DFT results

We ran r²SCAN+rVV10 on Sn3SeS2 (#164) and found that its bulk elastic modulus is 59 GPa.